Simulation summary

Compound	Symmetry	System	Method	Seebeck coefficient at 600 K (doping 1e+18 per cm³) [μV/K]	Seebeck coefficient at 600 K (doping 1e+19 per cm³) [μV/K]	Seebeck coefficient at 600 K (doping 1e+20 per cm³) [μV/K]	Seebeck coefficient at 600 K (doping 1e+21 per cm³) [μV/K]
La2Pd2O5	P42/m	electrons	r2SCAN + SOC	-644	-446	-255	-105